{"compound": "orthorhombic Ag3 Al2 La3", "space_group": "Pmm2", "method": "r2SCAN", "volume [Å³ per atom]": 25.3}
{"compound": "vysotskite (PdS)", "space_group": "P42/m", "system": "Os on Pd's site", "method": "r2SCAN, against HSE06's band edges", "defect's donor level, below the conduction-band bottom [eV]": 0.41, "defect's deepest level, from the nearer band edge [eV]": 0.41}